Simulation summary

MACE-MPA-0+D3(BJ) (machine-learned potential) gives SrCa3SiGe (P1) a cell volume of 664.0 Å³, a number of formula units Z of 4 and a volume per atom of 27.67 Å³. MACE-MPA-0 (machine-learned potential) predicts that SnGeO3 (Amm2) has a unit-cell volume of 139.0 Å³ and a number of atoms in the cell of 10. r2SCAN+U gives AuCoO₂ (P6₃/mmc) a cell volume of 87.84 Å³, a number of atoms in the cell of 8 and a volume per atom of 10.98 Å³. r2SCAN predicts that GaLi₃Sn₂ (I4₁/amd) has a volume of the unit cell (Z = 4) of 453.1 Å³. r2SCAN+D3(BJ) gives NbTe₈W₃ (Pm) a unit cell volume of 308.4 Å³ and a number of atoms in the cell of 12. PBEsol predicts that VCo2Al (Fm-3m) has a unit-cell volume of 183.8 Å³ and a number of atoms in the cell of 16. PET-OMat-S (machine-learned potential) predicts that Br₄CaLi₂ (C2/m) has a cell volume V (14 atoms) of 422.0 Å³. r2SCAN+rVV10 predicts that ScHf3N4 (Pm-3m) has a conventional cell volume of 91.36 Å³ and a number of formula units Z of 1. rigid-ion Morse (force field) predicts that GeO₄Si (P2₁/c) has a unit cell volume of 106.5 Å³ and a number of formula units Z of 2. PBEsol predicts that Al₄NiPt (Cmmm) has a volume of the conventional unit cell (12 atoms) of 169.2 Å³. r2SCAN+rVV10 predicts that N₂O₂PTa (I4₁md) has a unit cell volume of 243.6 Å³ and a number of formula units Z of 4. MACE-MPA-0 (machine-learned potential) predicts that monoclinic lithium carbonate has a unit-cell volume (24 atoms) of 243.6 Å³ and a volume per atom of 10.15 Å³. r2SCAN+D3(BJ)-ATM predicts that NbWSbP (Imm2) has a volume of the conventional unit cell (Z = 2) of 141.6 Å³. r2SCAN+rVV10 predicts that Cd₂Ni₃Si (R3̄m) has a unit cell volume (hexagonal axes, 18 atoms) of 240.7 Å³. r2SCAN gives WMoC2 (Imm2) a unit cell volume of 83.02 Å³ and a number of formula units Z of 2. r2SCAN predicts that SiSr₂Zn (Amm2) has a unit cell volume of 237.8 Å³, a number of formula units Z of 2 and a volume per atom of 29.72 Å³. r2SCAN+D3 predicts that L12 LuPt₃ (Pm3̄m) has a unit cell volume of 65.48 Å³ and a number of atoms in the cell of 4. PET-OMat-S (machine-learned potential) predicts that Ti2Si3C3Sn2 (R3m) has a unit cell volume (hexagonal axes) of 471.6 Å³ and a number of formula units Z of 3. r2SCAN+rVV10 gives YBiOS2 (P4/nmm) a cell volume of 212.3 Å³ and a number of formula units Z of 2. GFN1-xTB (tight binding) gives Co₃NiSi₈ (Pm3̄m) a unit cell volume (12 atoms) of 166.8 Å³. PET-OMat-S (machine-learned potential) gives MoAs (P63/mmc) a volume of the unit cell of 65.13 Å³ and a number of formula units Z of 2. EAM (force field) gives Co4Pt5Ni (P4/mmm) a cell volume V of 128.3 Å³, a number of formula units Z of 1 and a volume per atom of 12.83 Å³. r2SCAN predicts that Mg4Rh3Au (R-3m) has a unit cell volume (hexagonal axes) of 364.6 Å³ and a number of atoms in the cell of 24. HSE06 gives Y2IrGe2 (C2/m) a unit cell volume (Z = 4) of 412.4 Å³.